r²SCAN+rVV10 predicts that silicon-carbon-nitrogen glass (74 at.% Si, 20 at.% C and 6 at.% N, 2.515 g/cm3) (remark: a learned potential made the glass) has a p of -2.6 GPa.

r²SCAN+rVV10 gives BNH glass (atomic ratio B:N:H = 74:8:18, 2.446 g/cm3) (remark: a learned potential made the glass; the glass is under strong stress) a p of 14.3 GPa.

r²SCAN+rVV10 predicts that SiCNH glass (atomic ratio Si:C:N:H = 64:10:18:8, 2.535 g/cm3) (remark: a learned potential made the glass) has a p of -0.2 GPa.